Computed values

According to PET-OMat-S (machine-learned potential), hcp iridium (space group P6$_{3}$/mmc) (remark: without LO-TO splitting) has a highest Γ-point phonon frequency of 195 1/cm.

At the DFT (r2SCAN) level, Ca$_{4}$ZnO$_{5}$ (space group C2/m) shows a shear modulus of elasticity of 63 GPa and a modulus of elasticity in tension of 162 GPa.

According to DFT (r2SCAN), CaCoB$_{4}$ (space group Pbam) has a real dielectric function ε$_{1}$(633 nm) of 12 and an optical dielectric constant (imaginary part, 633 nm) of 16.

At the DFT (r2SCAN) level, Zr$_{4}$GaGe$_{7}$ (space group I$\bar{4}$m2) shows a Zr 4d PDOS per atom integrated over occupied states of 3.2, a normalized first moment of the occupied Zr 4d projected density of states about E$_{F}$ of -2.58 eV, a Ga 4s PDOS per atom integrated over occupied states of 1.1, a normalized first moment of the occupied Ga 4s projected density of states about E$_{F}$ of -6.42 eV, a Ga 4p PDOS per atom integrated over occupied states of 2.1 and a normalized first moment of the occupied Ga 4p projected density of states about E$_{F}$ of -3.69 eV.

According to r2SCAN+rVV10, BaZnAs$_{2}$ (space group Cmcm) has an E$_{form}$ of -0.81 eV per atom.

At the DFT (r2SCAN) level, a neutral P-site vacancy in CuPS$_{3}$ (space group P4$_{2}$/mnm) (P-rich conditions) shows a ΔE$_{f}$ of 2.44 eV.

According to r2SCAN+rVV10, RbLiGe$_{2}$Te$_{3}$ (space group P6$_{3}$/m) (spin polarization neglected) has a volume per atom of 34.0 Å^3/atom.

At the DFT (r2SCAN) level, HfPtGe (space group Pnma) shows a VRH shear modulus G of 87.34 GPa, a Young's modulus (Voigt–Reuss–Hill average) of 227.2 GPa, a ν (Hill average) of 0.300, a polycrystalline longitudinal sound velocity of 4.562 km s⁻¹, a v$_{t}$ (polycrystal) of 2.437 km s⁻¹ and an elastic-constant Debye temperature T$_{D}$ of 316.5 K.

According to DFT (r2SCAN), PrNiGa (space group Pnma) has an electron-phonon coupling parameter λ$_{ep}$ of 0.56, a Σλ_ν/λ for the three lowest phonon branches (ν = 1–3) of 22 %, a superconducting critical temperature T$_{c}$ in the absence of 4f moments of 1.4 K, a superconducting critical temperature T$_{c}$ in anisotropic theory with 4f magnetism ignored of 1.4 K, a critical temperature T$_{c}$ from McMillan's formula with 4f magnetism ignored of 1.6 K and a T$_{c}$ (Allen-Dynes, no 4f moments) of 1.6 K.

According to DFT (r2SCAN), RbNa$_{2}$B$_{6}$O$_{10}$Br (space group Pnma) has a magnitude of e²qQ/h at the Br site of 6.74 MHz and a highest zero-field quadrupole resonance frequency of the Br nuclei of 3.51 MHz.

According to DFT (r2SCAN), Y2Ni3ZnSi4 (space group P-4m2) has a K$_{0}$ of 138 GPa.

At the r2SCAN shifted to the HSE06 gap level, FrRb(O$_{2}$)$_{2}$ (space group C2/m) shows a theoretical excess of the optical onset over the energy gap of 0.29 eV, a direct absorption onset at α = 10 μm⁻¹ of 2.49 eV, a coefficient of direct absorption for 589 nm light of 0.00 per μm and a maximum theoretical PV efficiency for a 0.5-micrometer-thick absorber (direct absorption only) of 10.9 %.

According to HSE06, as a correction to r2SCAN+rVV10, the (010) surface of LaTa3W2MoS12 (space group P-1) has a surface IP (HSE06, most stable facet) of 3.07 eV and an E$_{vac}$ − E$_{C}$ (HSE06) of 1.82 eV.

At the r2SCAN shifted to the HSE06 gap level, Na$_{2}$RuO$_{3}$ (space group C2/m) shows a theoretical excess of the optical onset over the energy gap of 0.07 eV, a direct absorption onset at α = 10 μm⁻¹ of 2.21 eV, a coefficient of direct absorption for 589 nm light of 0.00 per μm and a maximum theoretical PV efficiency for a 0.5-micrometer-thick absorber (direct absorption only) of 17.8 %.

According to DFT (r2SCAN), LaUZn2Sb2O2 (space group P4mm) has an average La Bader charge of 1.97 e, an average U Bader charge of 2.05 e, an average Zn Bader charge of 0.34 e, an average Sb Bader charge of -0.98 e and an average O Bader charge of -1.36 e.

At the r2SCAN+rVV10 level, Ag(BF4)2 (space group C2/m) shows a magnetic transition temperature (MFA) of 10 K, a Curie–Weiss temperature of -9.1 K, a width of the magnon spectrum of 5.7 meV, a largest spin-wave velocity of 3.9 km s⁻¹ and a minimum spin-wave velocity of 0.24 km s⁻¹.

According to DFT (r2SCAN), CaZrGeO$_{5}$ (space group P$\bar{1}$) has a maximum polar-mode LO frequency ω$_{LO}$ of 850 1/cm.

According to PET-OMAD-S (machine-learned potential), Cu4TiTe4 (space group I-42m) has an E$_{form}$ of -0.24 eV per atom.

According to r2SCAN+SOC, Ge$_{3}$Sb$_{2}$O$_{9}$ (space group P6$_{3}$/m) has a valence-band spin splitting of 0.00 meV, a VB spin-splitting coefficient α of 0.00 eV Å, a conduction band spin-splitting energy of 0.00 meV and a spin-splitting coefficient α for conduction electrons of 0.00 eV Å.

At the r2SCAN with HSE06 band edges level, a Pb atom occupying a Bi lattice site in BiSb$_{3}$O$_{9}$ (space group P2$_{1}$/m) (assuming phase equilibrium with the bulk decomposition products) shows a formation energy with the Fermi level at midgap of 1.15 eV.

At the r2SCAN+rVV10 level, Cs2CaThS4 (space group P2/m) shows a hole mass m$_{h}$ at 8 degrees from [101] of 0.82 m0, a hole effective mass along the b axis of 1.1 m0 and a m*$_{h}$ (∥ [10$\bar{1}$]) of 2.1 m0.

According to DFT (PBEsol), Ti$_{6}$Mn$_{3}$TlCd$_{2}$ (space group Cmmm) (remark: without LO-TO splitting) has a highest Γ-point phonon frequency of 308 1/cm.

At the DFT (r2SCAN) level, ScRhAs (space group P$\bar{6}$2m) shows a shear modulus of elasticity of 66.2 GPa, a modulus of elasticity in tension of 174 GPa, a Poisson's ratio of 0.32, a D$_{calc}$ of 7.55 g/cm^3, a bulk modulus B of 158 GPa and an A$_{U}$ of 0.12.

At the r2SCAN+rVV10 level, C$_{28}$H$_{20}$Br$_{2}$HgN$_{8}$O$_{2}$ (space group P$\bar{1}$) shows an electric field gradient (EFG) V$_{zz}$ at oxygen nuclei of -15.6 ×10²¹ V/m², a magnitude of e²qQ/h at the O site of 9.68 MHz, a highest zero-field quadrupole resonance frequency of the O nuclei of 2.90 MHz, an electric field gradient (EFG) V$_{zz}$ at bromine nuclei of 24.3 ×10²¹ V/m² and an EFG asymmetry (Br) of 0.70.